First-principles data

1. Nd₅Pd₂Bi (space group No. 140): r²SCAN (remark: with spin-orbit coupling) E_compound − E_competing phases 31 meV per atom
2. Ca₃HgCo₁₆O₃₂ (space group No. 1): r²SCAN+U (remark: with spin-orbit coupling) E_compound − E_competing phases 66 meV per atom
3. Pd₃PtSb₄ (space group No. 10): r²SCAN (remark: with spin-orbit coupling) E_compound − E_competing phases 42 meV per atom
4. Cs₅CI₄ (space group No. 2): r²SCAN E_compound − E_competing phases 61 meV per atom